Computed values

Formula; Symmetry; Theory; Best power factor with holes, as a mean over directions, by a model fitted to full matrix elements [μW/(cm K²)]
YAlCO; P63mc; a model fitted to full electron-phonon transport (PBEsol, on bands fitted to HSE06's, with spin-orbit coupling); 10